First-principles data

GeSi2N4 (P21/m)
functional: PBEsol+D3
cell volume V: 155.9 Å³
number of atoms in the cell: 14

CdPbSeTe (P3m1, No. 156)
functional: PBEsol
volume of the unit cell (4 atoms): 141.3 Å³

Bi4TeS5 (Pmn21)
functional: r2SCAN+rVV10
unit-cell volume (20 atoms): 536.2 Å³

LiPd2Pt (P4/mmm, No. 123)
functional: r²SCAN
volume of the unit cell (Z = 1): 56.92 Å³

GaHF2 (P4/nmm, No. 129)
functional: HSE06+D3
conventional cell volume: 116.5 Å³
number of formula units Z: 2

AlTlAgCuS4 (I-4, No. 82)
functional: LDA
unit-cell volume (16 atoms): 334.5 Å³

Th2Sb2AsS (P4mm, No. 99)
functional: PBEsol
volume of the conventional unit cell: 149.6 Å³
number of atoms in the cell: 6
volume per atom: 24.94 Å³

LiMgPdSn-type AlNiCoMn
functional: HISS
cell volume V: 196.6 Å³
number of atoms in the cell: 16

AgTi (P4/mmm, No. 123)
functional: PBEsol
unit cell volume (2 atoms): 32.49 Å³
volume per atom: 16.24 Å³

InBNSb (R3m, No. 160)
functional: PBE
unit-cell volume (hexagonal axes): 213.7 Å³
number of atoms in the cell: 12

NiCuAl (F-43m)
functional: EAM (force field)
volume of the unit cell (Z = 4): 187.4 Å³
volume per atom: 15.61 Å³

Bi5InLa8 (I-4, No. 82)
functional: r²SCAN
unit cell volume: 973.0 Å³
number of formula units Z: 2

Ca2Al2O5 (Fmmm)
functional: PBEsol
unit-cell volume: 815.2 Å³
number of atoms in the cell: 72

PtFe5Mn2 (Imm2, No. 44)
functional: MACE-MPA-0 (machine-learned potential)
remark: not the ground state
unit cell volume (16 atoms): 190.3 Å³

Mn3V4 (R-3m, No. 166)
functional: SG4
conventional cell volume (hexagonal axes): 245.7 Å³
number of atoms in the cell: 21

Sc4YAl3N8 (R3m)
functional: r²SCAN
unit-cell volume (hexagonal axes): 508.9 Å³
number of formula units Z: 3

NbReS2Se2 (P3m1)
functional: PBE+D3(BJ)
cell volume: 113.1 Å³
number of atoms in the cell: 6

InAl2GaAsBi3 (Pm)
functional: LDA
unit cell volume: 238.5 Å³
number of formula units Z: 1
volume per atom: 29.81 Å³

Co3PtSi4 (Pm, No. 6)
functional: PBE
volume of the conventional unit cell (Z = 1): 101.1 Å³

AlAg2Ba (Cmcm, No. 63)
functional: PBEsol
cell volume V: 400.2 Å³
number of atoms in the cell: 16
volume per atom: 25.01 Å³

Ta3In (Pm-3n)
functional: LDA
unit-cell volume (Z = 2): 141.8 Å³
volume per atom: 17.73 Å³

Zr3TaC4 (Pm-3m)
functional: LDA
unit cell volume: 95.84 Å³
number of formula units Z: 1
volume per atom: 11.98 Å³

GaCu2AuMg4 (R-3m, No. 166)
functional: r2SCAN+SOC
unit cell volume (hexagonal axes): 394.7 Å³
number of formula units Z: 3

InY3N4 (R-3m, No. 166)
functional: vdW-DF-cx
cell volume V (hexagonal axes): 337.7 Å³
number of atoms in the cell: 24
volume per atom: 14.07 Å³